Task: estimate the DFT-r2SCAN result for Sc2Mg2Pd3 (R-3m).
Answer: reflectance (λ = 450 nm) 42 %, reflectance (λ = 550 nm) 51 %, reflectance (λ = 633 nm) 65 % and reflectance (λ = 650 nm) 66 %

Task: estimate the DFT-r2SCAN result for LaScNi2Al4 (Amm2).
Answer: imaginary part of the interband dielectric function at 0.5 eV 50, imaginary part of the interband dielectric function at 0.75 eV 22, imaginary part of the interband dielectric function at 1 eV 34, imaginary part of the interband dielectric function at 1.25 eV 30, imaginary part of the interband dielectric function at 1.5 eV 27 and imaginary part of the interband dielectric function at 2 eV 21

Task: estimate the r2SCAN with HSE06 band edges result for Se_P in β-zinc diphosphide (4e site (0.38, 0.57, 0.72)).
Answer: unpaired electron count at charge +1 0.00, unpaired electron count at charge 0 1 and unpaired electron count at charge -1 0.00

Q: What does r2SCAN+SOC give for VCr3 (Cmcm)?
A: The magnetocrystalline anisotropy constant is 0.058 MJ/m³, the magnetocrystalline anisotropy energy is 0.0047 meV per magnetic atom and the spin magnetization is 0.12 T.

Q: What does DFT-r2SCAN give for ordered Ba0.8Ca0.2F2 (I4/m) (T/K = 300)?
A: The lattice thermal conductivity is 2.2 W/(m·K), the monoisotopic lattice thermal conductivity is 2.2 W/(m·K), the κ_lat (grain size 100 nm) is 1.6 W/(m·K), the phonon thermal diffusivity is 1.1 mm²/s, the isochoric heat capacity per unit volume is 2.08 MJ/(m³ K) and the mode-heat-capacity-weighted average anharmonic linewidth as a percentage of frequency is 4.8.

Task: estimate the DFT-r2SCAN result for ScNi4B4 (P42/nmc).
Answer: Sc 3d PDOS at E_F (states/eV/Sc atom) 0.81, Ni 3d PDOS at E_F (states/eV/Ni atom) 0.67 and B 2p PDOS at E_F (states/eV/B atom) 0.35

Q: What does DFT-PBEsol give for CaTiPb2O6 (F-43m) (constrained to the SrTiPb2O6 lattice) (remark: doubtful)?
A: The hole effective mass (harmonic mean over directions) is 1.351 mₑ.

Task: estimate the DFT-r2SCAN result for interstitial Li (Li_i) diffusion in monoclinic zirconium oxide (P21/c) (+1 charge state).
Answer: migration barrier in the (1 0 0) plane 1.11 eV and upper bound on the 3D migration barrier 2.39 eV

Task: estimate the DFT-r2SCAN result for ScPt2 (C2/m).
Answer: mean Bader basin volume V_Bader of Sc 9.5 Å3 and mean Bader basin volume V_Bader of Pt 19.9 Å3

Task: estimate the DFT-r2SCAN result for Hf2Pd3Cu4 (C2/m).
Answer: imaginary part of the interband dielectric function at 0.5 eV 36, imaginary part of the interband dielectric function at 0.75 eV 30, imaginary part of the interband dielectric function at 1 eV 30, imaginary part of the interband dielectric function at 1.25 eV 22, imaginary part of the interband dielectric function at 1.5 eV 19 and imaginary part of the interband dielectric function at 2 eV 18

Task: estimate the r2SCAN+U+rVV10 result for FrWCl6 (C2/c).
Answer: calculated minimum vertical gap between the valence and conduction bands 1.35 eV and calculated E_g (with SOC) 1.24 eV

Q: What does DFT-r2SCAN give for LaSiBO5 stillwellite (P31)?
A: The powder SHG coefficient is 0.67 pm/V, the largest nonlinear optical coefficient d with fundamental and second harmonic polarised in the same direction is 0.97 pm/V and the Miller δ is 0.057 pm/V.

Q: What does DFT-r2SCAN give for LiSi8As3 (P21/m)?
A: The magnetization M is 0.00 μB per atom.

Q: What does DFT-HSE06 give for H_i in Pb2B2O5 (P1)?
A: The (+/-) level relative to the valence band maximum is 2.97 eV and the (+/-) level's depth below the conduction band minimum is 0.79 eV.

Task: estimate the r2SCAN+rVV10 result for the 189Os Mössbauer spectrum of CsAgOsBr6 (P312).
Answer: δ(Os) relative to the ¹⁸⁹Ir source 1.18 mm/s

Q: What does DFT-r2SCAN give for Zr4NiPd (P4/mcc)?
A: The electronic density of states at the Fermi level N(E_F) is 1.00 per eV per atom.